PBEsol predicts that La2LuAlO6 in R-3 has a cell volume (hexagonal axes, 30 atoms) of 381.0 Å³ and a volume per atom of 12.70 Å³.
PBEsol predicts that TaCoNi in #107 has a cell volume (Z = 2) of 75.94 Å³.
PET-OMAD-S (machine-learned potential) predicts that IrAsSe in P213 has a cell volume (12 atoms) of 209.8 Å³.
HSE06 gives HgTl₂SnI₄ in #12 a cell volume of 665.4 Å³ and a number of formula units Z of 2.